DFT results

orthorhombic MgS2Zn (Pmn21), n-type carriers
functional: HSE06 with spin–orbit coupling
Seebeck coefficient at 900 K and a carrier concentration of 1e+18 cm⁻³: -455 μV K⁻¹
Seebeck coefficient at 900 K and a carrier concentration of 1e+19 cm⁻³: -261 μV K⁻¹
Seebeck coefficient at 900 K and a carrier concentration of 1e+20 cm⁻³: -101 μV K⁻¹

orthorhombic Bi2GeO5 (Cmc21), p-type carriers
functional: HSE06 with spin–orbit coupling
Seebeck coefficient at 900 K and a carrier concentration of 1e+18 cm⁻³: 807 μV K⁻¹
Seebeck coefficient at 900 K and a carrier concentration of 1e+19 cm⁻³: 609 μV K⁻¹
Seebeck coefficient at 900 K and a carrier concentration of 1e+20 cm⁻³: 411 μV K⁻¹
Seebeck coefficient at 900 K and a carrier concentration of 1e+21 cm⁻³: 220 μV K⁻¹